Simulation summary

Within HSE06 + spin-orbit coupling, electrons in the conduction band of tetragonal CsAl(NH2)4 (P4/n, No. 85) is found to have a highest power factor over relaxation time (300 K) of 2.6 ×10¹⁰ W/(m K² s), a highest power factor over relaxation time (600 K) of 7.3 ×10¹⁰ W/(m K² s) and a highest power factor over relaxation time (900 K) of 13 ×10¹⁰ W/(m K² s).
Electrons in the conduction band of orthorhombic Ba2MgP2 (Ibam, No. 72) was studied in HSE06 + spin-orbit coupling, where its highest power factor over relaxation time (with a coefficient of at least 100 microvolt per K, 300 K) equals 3.0 ×10¹⁰ W/(m K² s) and its highest power factor over relaxation time (with a coefficient of at least 100 microvolt per K, 600 K) equals 9.4 ×10¹⁰ W/(m K² s).
Electrons in the conduction band of tetragonal CuIn2AsTe2 (I-4m2, No. 119) was studied in r2SCAN + spin-orbit coupling (remark: The undoped crystal's own electrons and holes change the coefficient by 10 μV/K or more up to 10¹⁸ per cm³ at 600 K and up to 10¹⁹ at 900 K, and the second set's often at heavier doping and lower temperature too. Those values hang on the gap, and on giving electrons and holes the same relaxation time. r2SCAN usually makes a gap too narrow. HSE06 gives these bands a gap of 0.44 eV), where its highest power factor over relaxation time (600 K) equals 11 ×10¹⁰ W/(m K² s) and its highest power factor over relaxation time (900 K) equals 28 ×10¹⁰ W/(m K² s).
Within HSE06 + spin-orbit coupling, free holes in monoclinic potassium tungstate (K2WO4) (C2/m, No. 12) is found to have a highest power factor over relaxation time (300 K) of 5.4 ×10¹⁰ W/(m K² s), a highest power factor over relaxation time (600 K) of 8.1 ×10¹⁰ W/(m K² s) and a highest power factor over relaxation time (900 K) of 9.3 ×10¹⁰ W/(m K² s).
Electrons in the conduction band of tetragonal AgCu2TaSe4 (P-42m, No. 111) was studied in HSE06 + spin-orbit coupling, where its highest power factor over relaxation time (300 K) equals 12 ×10¹⁰ W/(m K² s), its highest power factor over relaxation time (600 K) equals 25 ×10¹⁰ W/(m K² s) and its highest power factor over relaxation time (900 K) equals 33 ×10¹⁰ W/(m K² s).
Within r2SCAN + spin-orbit coupling, free holes in half-Heusler HfIrBi (F-43m, No. 216) (remark: The undoped crystal's own electrons and holes change the coefficient by 10 μV/K or more up to 10¹⁹ per cm³ at 300 K, up to 10²⁰ at 600 K and up to 10²⁰ at 900 K, and the second set's often at heavier doping and lower temperature too. Those values, of which some even have their sign reversed, hang on the gap, and on giving electrons and holes the same relaxation time. HSE06 gives these bands no gap) is found to have a highest power factor over relaxation time (300 K) of 6.6 ×10¹⁰ W/(m K² s), a highest power factor over relaxation time (600 K) of 25 ×10¹⁰ W/(m K² s) and a highest power factor over relaxation time (900 K) of 51 ×10¹⁰ W/(m K² s).
Free holes in rhombohedral Bi6WO12 (R-3, No. 148) was studied in HSE06 + spin-orbit coupling, where its highest power factor over relaxation time (300 K) equals 9.0 ×10¹⁰ W/(m K² s), its highest power factor over relaxation time (600 K) equals 22 ×10¹⁰ W/(m K² s) and its highest power factor over relaxation time (900 K) equals 29 ×10¹⁰ W/(m K² s).
Free holes in monoclinic Ba5Si8O21 (C2/c, No. 15) was studied in HSE06 hybrid DFT (remark: The holes are so heavy that they may hop rather than move in bands, which the calculation assumes), where its highest power factor over relaxation time (300 K) equals 0.41 ×10¹⁰ W/(m K² s), its highest power factor over relaxation time (600 K) equals 0.61 ×10¹⁰ W/(m K² s) and its highest power factor over relaxation time (900 K) equals 0.85 ×10¹⁰ W/(m K² s).
Within HSE06 + spin-orbit coupling, electrons in the conduction band of trigonal InGeTaO6 (P-31c, No. 163) is found to have a highest power factor over relaxation time (with a coefficient of at least 100 microvolt per K, 300 K) of 2.6 ×10¹⁰ W/(m K² s) and a highest power factor over relaxation time (with a coefficient of at least 100 microvolt per K, 600 K) of 24 ×10¹⁰ W/(m K² s).
Holes in Ba5Sb2O2 (P4/mmm) was studied in HSE06 + spin-orbit coupling, where its highest power factor over relaxation time (with a coefficient of at least 100 microvolt per K, 300 K) equals 2.6 ×10¹⁰ W/(m K² s).
Free holes in orthorhombic Y3BiO7 (Cmcm, No. 63) was studied in HSE06 + spin-orbit coupling, where its highest power factor over relaxation time (300 K) equals 7.2 ×10¹⁰ W/(m K² s), its highest power factor over relaxation time (600 K) equals 16 ×10¹⁰ W/(m K² s) and its highest power factor over relaxation time (900 K) equals 20 ×10¹⁰ W/(m K² s).
Electrons in the conduction band of rhombohedral CdGaAsS (R3m, No. 160) was studied in r2SCAN + spin-orbit coupling, where its highest power factor over relaxation time (with a coefficient of at least 100 microvolt per K, 900 K) equals 5.5 ×10¹⁰ W/(m K² s).